{"compound": "CHB", "space_group": "#129", "method": "HSE06", "calculated smallest direct gap [eV]": 2.31}